hexagonal CdGaZr4C2 (P-6m2, No. 187)
functional: SG4
unit cell volume: 137.8 Å³
number of atoms in the cell: 8
volume per atom: 17.23 Å³

rhombohedral CrRbS2 (R3m, No. 160)
functional: MACE-MPA-0 (machine-learned potential)
unit-cell volume (hexagonal axes, 12 atoms): 263.1 Å³

hexagonal AgCaP (P63/mmc, No. 194)
functional: r²SCAN
unit cell volume (6 atoms): 125.2 Å³

MgGeAs2 (I-42d)
functional: LDA
volume of the conventional unit cell: 386.7 Å³
number of atoms in the cell: 16
volume per atom: 24.17 Å³

SrSi2 (R-3m)
functional: r²SCAN
conventional cell volume (hexagonal axes): 224.2 Å³
number of atoms in the cell: 9

monoclinic In3MgBa2 (Cm, No. 8)
functional: r²SCAN+SOC
unit cell volume (12 atoms): 396.2 Å³
volume per atom: 33.01 Å³

V2CAs MAX phase
functional: PBEsol
volume of the unit cell (Z = 2): 92.41 Å³

Re14RuOs (P3m1)
functional: r²SCAN
volume of the unit cell: 233.1 Å³
number of formula units Z: 1

rhombohedral CaBaSeTe (R3m, No. 160)
functional: PET-MAD-S 1.6 (machine-learned potential)
unit cell volume (hexagonal axes): 411.0 Å³
number of formula units Z: 3

orthorhombic SnSr2S3Se (Ama2, No. 40)
functional: MACE-MPA-0 (machine-learned potential)
unit cell volume (28 atoms): 802.2 Å³
volume per atom: 28.65 Å³

orthorhombic ThAs2 (Pnma, No. 62)
functional: r²SCAN
conventional cell volume: 291.2 Å³
number of atoms in the cell: 12

Nb4AlSnC2 (P-6m2)
functional: PET-OMAD-S (machine-learned potential)
volume of the conventional unit cell (8 atoms): 119.7 Å³